Calculated properties

| compound | space group | method | result |
|---|---|---|---|
| NbHf2CN2 | I4mm | MACE-MPA-0 (machine-learned potential) | unit-cell volume (12 atoms) 140.0 Å³ |
| SnCo2Ce2GeH2 | P4mm | SevenNet-l3i5 (machine-learned potential) | conventional cell volume 127.5 Å³; number of atoms in the cell 8 |